chalcopyrite AlGaP2, P-on-Ga antisite, Δμ at the growth limit of lowest defect ΔHf by r²SCAN with HSE06 band edges -> formation energy with the Fermi level at midgap 1.66 eV
braunite Mn7SiO12 by r²SCAN+U -> mn* parallel to the (001) plane 2.0 m_e, conduction-band effective mass along c 3.2 m_e